{"compound": "trigonal TiGe3C4", "space_group": "P3m1, No. 156", "method": "GFN1-xTB (tight binding)", "unit cell volume [Å³]": 97.53, "number of formula units Z": 1}
{"compound": "orthorhombic Ag2SnSe2S", "space_group": "Cmc2_1, No. 36", "method": "r2SCAN meta-GGA", "unit cell volume [Å³]": 638.4, "number of formula units Z": 4}
{"compound": "CdHg5S6", "space_group": "P31m", "method": "PET-OMat-S (machine-learned potential)", "unit cell volume [Å³]": 322.5, "number of formula units Z": 1}
{"compound": "hexagonal Ta2CN", "space_group": "P-6m2, No. 187", "method": "r2SCAN meta-GGA", "unit cell volume (Z = 2) [Å³]": 88.87, "volume per atom [Å³]": 11.11}
{"compound": "monoclinic Sr2MgPb3", "space_group": "Cm, No. 8", "method": "HSE06 hybrid DFT", "unit cell volume [Å³]": 391.9, "number of formula units Z": 2}
{"compound": "trigonal NaZr3Te6", "space_group": "P-3m1, No. 164", "method": "r2SCAN+rVV10", "unit cell volume [Å³]": 296.2, "number of formula units Z": 1}
{"compound": "Cs2RbGdF6", "space_group": "P21/c", "method": "r2SCAN meta-GGA", "unit cell volume (20 atoms) [Å³]": 456.0, "volume per atom [Å³]": 22.80}
{"compound": "tetragonal NdZn3Pb", "space_group": "I4mm, No. 107", "method": "GGA-PBEsol", "unit cell volume (10 atoms) [Å³]": 206.9}
{"compound": "monoclinic InGa3As4", "space_group": "Pm, No. 6", "method": "GGA-PBE", "unit cell volume (8 atoms) [Å³]": 201.6}
{"compound": "monoclinic V3Fe5Zn2", "space_group": "Cm, No. 8", "method": "r2SCAN meta-GGA", "unit cell volume (Z = 6) [Å³]": 757.2, "volume per atom [Å³]": 12.62}
{"compound": "Ag8Sn3VTe4S8", "space_group": "Fmm2", "method": "r2SCAN+rVV10", "unit cell volume [Å³]": 2502, "number of formula units Z": 4}
{"compound": "trigonal PbMgSeTe", "space_group": "P3m1, No. 156", "method": "DFT-LDA", "unit cell volume [Å³]": 132.8, "number of formula units Z": 1}